First-principles data

SiTi (space group P4/mmm, tetragonal), on the lattice of TiAl by r2SCAN -> density of states within about 0.2 eV of the Fermi level 0.538 states/eV per atom, Drude plasma energy (mean over directions) 5.230 eV, Drude plasma energy (in the basal plane) 5.398 eV, Drude plasma energy (along c) 4.875 eV, resistivity times mean free path, ρλ (mean over directions) 10.94 10⁻¹⁶ Ω m², resistivity times mean free path, ρλ (in the basal plane) 10.54 10⁻¹⁶ Ω m²
TlPaO3 (space group Pm-3m) by the RPA on the bulk modulus (on r2SCAN's orbitals) -> bulk modulus by the RPA 156 GPa
ClH2NdO2 (space group P21/m, monoclinic), n-type carriers by HSE06 -> Seebeck coefficient at 600 K (doping 1e+18 per cm³) -578 μV/K, Seebeck coefficient at 600 K (doping 1e+19 per cm³) -381 μV/K, Seebeck coefficient at 600 K (doping 1e+20 per cm³) -196 μV/K, Seebeck coefficient at 600 K (doping 1e+21 per cm³) -74 μV/K
cubic TiW(110) [bcc (110)]/tetragonal MgF2(110) interface by r2SCAN+rVV10 with HSE06 band edges (remark: this method failed a lab check: a barrier's change between two metals on one substrate) -> electron barrier 2.50 eV, hole barrier 7.13 eV
Cu15AuAl4 (space group P4/mmm) by r2SCAN -> mean Bader charge (Cu) -0.39 e, mean Bader charge (Au) -0.60 e, mean Bader charge (Al) 1.60 e
KFeO2 (space group I-42d), Mn substituting for Fe, 1 in 8 by PBEsol+U -> net spin moment of the cell 1 μB, largest spin moment on one atom 4.066 μB
Ag3AsSe4 (space group P-43m) by SCAN+rVV10 -> density of states within about 0.2 eV of the Fermi level 0.426 states/eV per atom
La3Ge4 (space group Cmcm) by r2SCAN -> permittivity at 633 nm (ε1) 6.1, permittivity at 633 nm (ε2) 23
BCu2GaS4 (space group I-4, tetragonal), (121)-oriented surface by r2SCAN (remark: may be polar) -> surface energy 0.73 J/m2
CrNbPd6 (space group P4/mmm, tetragonal) by r2SCAN -> field gradient Vzz (Nb) -1.02 ×10²¹ V/m², field gradient's asymmetry (Nb) 0.00, quadrupole coupling size (Nb) 7.87 MHz, highest NQR line (Nb) 1.31 MHz, field gradient Vzz (Cr) -1.25 ×10²¹ V/m², field gradient's asymmetry (Cr) 0.00
AsPZr3 (space group Cmcm, orthorhombic) by r2SCAN -> energy of formation -1.11 eV/atom
GaSbTi6 (space group Amm2, orthorhombic) by r2SCAN -> volume 17.1 Å³/atom
BiDy2K3Te6 (space group C2/m, monoclinic) by r2SCAN+rVV10 (remark: 4f levels left out) -> energy above hull 3 meV/atom, density 5.55 g/cm³, formation energy with spin-orbit coupling -1.313 eV/atom
ZnO(0001)/HfNi2Si2 interface by r2SCAN -> interface energy -1.47 J/m²
Ru2Si (space group Fm-3m) by r2SCAN -> volume 14.6 Å³/atom
S4V3 (space group P63/m, hexagonal), at 600 K by r2SCAN -> median free path (heat carriers) 18 nm, median speed (heat carriers) 3.0 km/s, median lifetime (heat carriers) 6.2 ps
Al3Sc(111)–NaCl(001) (rock salt structure) interface by r2SCAN+rVV10 (remark: this method failed a lab check: a work of adhesion's change between two substrates) -> work of separation 0.30 J/m², work of adhesion (at most twice the metal's surface energy) 0.30 J/m², contact angle 143 degrees
Al2As4Sr3 (space group C2/c, monoclinic), hydrogen in an interstitial position by DD-RSH-CAM -> transition level above valence band (+1/-1) 0.55 eV, transition level below conduction band (+1/-1) 1.36 eV
B4N4Se3 (space group P2, monoclinic), (001)-oriented surface by r2SCAN -> surface energy 0.03 J/m2
NiPdTi2 (space group Pm, monoclinic) by r2SCAN -> states at the Fermi level per eV per atom of its element (Ti 3d) 1.09, states at the Fermi level per eV per atom of its element (Ni 3d) 0.50, states at the Fermi level per eV per atom of its element (Pd 4d) 0.18
Al3RuY3 (space group C2/m, monoclinic) by r2SCAN -> states at the Fermi level 0.63 per eV per atom
Nb4Re (space group R-3m, rhombohedral) by r2SCAN -> electrons per atom (filled shells, Nb 4d) 4.2, band centre from the Fermi level (filled shells, Nb 4d) -1.97 eV, electrons per atom (filled shells, Re 5d) 5.9, band centre from the Fermi level (filled shells, Re 5d) -2.40 eV
C20H34N4O18U2 (space group P-1, triclinic) by r2SCAN+rVV10 -> bulk over shear modulus 2.47, longitudinal sound speed 3.31 km/s, transverse sound speed 1.70 km/s, mean sound speed 1.90 km/s, Debye temperature 272 K, minimum lattice thermal conductivity 0.86 W/(m K)
Cu2Ga5La (space group Immm, orthorhombic) by r2SCAN -> electrons per atom (filled shells, Ga 4s) 1.1, band centre from the Fermi level (filled shells, Ga 4s) -6.61 eV, electrons per atom (filled shells, Ga 4p) 2.2, band centre from the Fermi level (filled shells, Ga 4p) -3.89 eV
NiAl(110)–MgAl2O4(001) (spinel structure) interface by r2SCAN+rVV10 with HSE06 band edges -> electron barrier 3.52 eV
Ba3SeTe2 (space group P-3m1, trigonal), n-type carriers by HSE06+SOC -> highest power factor over relaxation time (300 K) 10 ×10¹⁰ W/(m K² s), highest power factor over relaxation time (600 K) 29 ×10¹⁰ W/(m K² s), highest power factor over relaxation time (900 K) 50 ×10¹⁰ W/(m K² s)
Cu2O3Sr (space group Cmmm, orthorhombic) by r2SCAN -> mean field temperature 478 K, Curie Weiss temperature -316 K
AuCeIn (space group P-62m, hexagonal) by r2SCAN -> states at the Fermi level 0.49 per eV per atom
FSe2Tl2V (space group P21/m, monoclinic) by r2SCAN -> field gradient Vzz (V) 2.49 ×10²¹ V/m², field gradient's asymmetry (V) 0.27, quadrupole coupling size (V) 3.14 MHz, highest NQR line (V) 0.667 MHz, field gradient Vzz (F) 1.46 ×10²¹ V/m², field gradient's asymmetry (F) 0.41
melt-quenched amorphous Si0.5B0.45Li0.05O1.7 by r2SCAN+rVV10 (remark: a learned potential made the glass; the cells have voids; this method failed its lab check; its conductivities tend to be low) -> Allen-Feldman thermal conductivity (600 K) 0.959 W/(m K)
O4SbSc (space group I41md, tetragonal) by HSE06 -> theoretical widest gap near the Fermi level 2.926 eV, theoretical gap between filled and empty levels 2.926 eV
BaGa4La (space group P6/mmm, hexagonal) by r2SCAN -> density 5.845 g/cm³, mean distance to the nearest neighbour 2.838 Å, lattice constant a 4.360 Å, lattice constant c 9.580 Å, mean distance from the Ga site to its 7 nearest neighbours 3.021 Å